DFT results

intermetallic NiPt₂ (I4/mmm)
functional: DFT (r2SCAN)
remark: metallic, and in good metals electrons carry most of the heat
bulk over shear modulus: 2.53
longitudinal sound speed: 4.59 km/s
transverse sound speed: 2.33 km/s
mean sound speed: 2.62 km/s
Debye temperature: 324 K
minimum lattice thermal conductivity: 0.89 W/(m K)

intermetallic Y₂Pd₂Sn (Immm)
functional: DFT (r2SCAN)
plasma frequency: 3.10 eV
rms Fermi velocity: 4.77 ×10⁵ m/s
resistivity times mean free path: 26.2 ×10⁻¹⁶ Ω m²
lowest plasma frequency: 2.16 eV
highest plasma frequency: 3.64 eV
resistivity times mean free path along best axis: 19.2 ×10⁻¹⁶ Ω m²

hexagonal BaNiO₃ (101̄0)/hexagonal CuAlO₂ (112̄0)
functional: r2SCAN+rVV10
work of separation: 0.993 J/m²
shortest distance across: 1.87 Å
interface dipole: -1.95 eV

maricite-type sodium iron(II) phosphate, at a temperature of 600 K
functional: r2SCAN+U
median free path (heat carriers): 5.8 nm
median speed (heat carriers): 3.0 km/s
median lifetime (heat carriers): 1.7 ps

BiCmI₆ (C2)
functional: hybrid DFT (HSE06)
calculated layer band gap: 3.82 eV

Bi2O2S (Pnnm), (100) surface, 3.8 Å film
functional: DFT (LDA)
remark: doubtful: it includes the strain energy of another functional's geometry
surface energy: 0.53 J/m2

B11 TiAg (P4/nmm)
functional: DFT (r2SCAN)
electrons outside the atoms per formula unit: 0.02

Pnma YCuS2(100) on Cmcm SnSe(010)
functional: r2SCAN+rVV10 with HSE06 band edges
valence offset (film less substrate): -1.40 eV
conduction offset (film less substrate): 0.759 eV

Sr2Pt4Zn3Sn (P-4m2)
functional: DFT (r2SCAN)
bulk modulus: 100 GPa

intermetallic AuCu₂InSn₄ (P3̄m1), Ni_Cu defect, 1/8 substitution
functional: hybrid DFT (HSE06)
substitution energy: -0.58 eV

magnesium vanadium oxide Mg₂VO₄ (I4₁/amd)
functional: hybrid DFT (HSE06)
remark: the magnetic order is undecided
net magnetic moment: 0.14 μB/atom

intermetallic BaAg₇Al₅ (Imm2)
functional: DFT (r2SCAN)
unscreened plasma energy of free electrons: 4.05 eV
least unscreened plasma energy over polarisations: 3.65 eV
lowest plasmon: 8.69 eV
plasmonic quality −ε1/ε2 at 633 nm: 0.63
sunlight absorbed by an opaque piece: 30 %
daylight through a 10 nm film: 22 %

copper hafnium telluride Cu₄HfTe₄ (I4̄2m)
functional: DFT-PBEsol
volume: 23.8 Å³/atom

barium nickel phosphide Ba₂NiP (R3m)
functional: r2SCAN+rVV10
calculated layer band gap: 0.00 eV

lithium scandium neptunium selenide Li₃ScNp₂Se₆ (C2/m)
functional: r2SCAN shifted to the HSE06 gap
refractive index at long wavelengths: 2.65
electronic permittivity: 7.02
refractive index at 589 nm: 3.04
birefringence at long wavelengths: 0.415
birefringence at 589 nm: 0.686
onset of direct absorption at 1 per μm: 1.69 eV

magnesium hafnium ruthenium boride MgHf₂Ru₅B₂ (P4/mbm)
functional: DFT (r2SCAN)
field gradient Vzz (Mg): -0.34 ×10²¹ V/m²
field gradient's asymmetry (Mg): 0.00
quadrupole coupling size (Mg): 1.63 MHz
highest NQR line (Mg): 0.490 MHz
field gradient Vzz (Hf): 8.56 ×10²¹ V/m²
field gradient's asymmetry (Hf): 0.51

CsSbH₂Cl₈ (P1̄)
functional: r2SCAN+rVV10
electron density of states mass: 2.4 m_e
effective density of conduction states at 300 K: 9.2e+19 per cm³
distance to the next conduction band: 3.79 eV
hole mass: 6.2 m_e
hole density of states mass: 7.5 m_e
effective density of valence states at 300 K: 5.2e+20 per cm³

CaYGaSe4 (Pnma), (111) surface
functional: r2SCAN+rVV10
surface energy: 0.66 J/m2

Li₂Cu₂TeO₆ (C2/m), (001) surface, half a layer of Li termination above 2 O, pattern: 2 of 2 that end so, from the bulk band edges
functional: hybrid DFT (HSE06)
surface electron affinity: 1.67 eV

Li₃Ni₂SbO₆ (C2/m), at a temperature of 300 K
functional: r2SCAN+U
frequency below which heat is carried (50%): 75 cm-1
frequency below which heat is carried (90%): 240 cm-1

Sn₄SSeTe₂ (Pmm2)
functional: PET-MAD-S 1.6 (machine-learned potential)
lowest optical phonon at the zone centre (negative if imaginary): -114.0 cm⁻¹

titanium sulfide Ti₃S₄ (Cmmm)
functional: DFT (r2SCAN)
resistivity times mean free path along worst axis: 27.0 ×10⁻¹⁶ Ω m²
spin polarisation of current: 2 %

zinc monoxide (P3m1)
functional: DFT (r2SCAN)
mean longitudinal polar phonon: 69 meV

intermetallic WFe₄Pt (F4̄3m), (100) surface, 2 Fe termination above W
functional: DFT (r2SCAN)
work function: 4.26 eV